Computed values

According to r²SCAN+rVV10, KNaSn2Br6 in R3 has a magnetic moment per formula unit of 0.00 μB. At the WC level, Se4VZn2 in I-4, no. 82 (remark: another spin order may be lower) shows a net moment of 1.00 μB/formula unit. According to PBE, AlCMn3 in Pm-3m, no. 221 (remark: other calculations of this phase find no net moment) has a total magnetic moment of 3.91 μB per formula unit. According to r2SCAN, AlCu9Sr2 in Cmmm, no. 65 has a magnetic moment per formula unit of 0.00 μB. At the r2SCAN level, Al2Mn in Fddd, no. 70 (remark: another spin order may be lower) shows a total magnetic moment per formula unit of 2.23 Bohr magnetons. At the v2-sregTM level, Cu6CoNi in P-6m2 (remark: another spin order may be lower) shows a total spin moment of 1.59 μB/formula unit. According to PBE0, AuF6Sb in R-3, no. 148 has a total magnetic moment per formula unit of 0.00 μB. At the r2SCAN level, PbRe2O6 in R-3m shows a total magnetic moment of 0.00 μB per formula unit.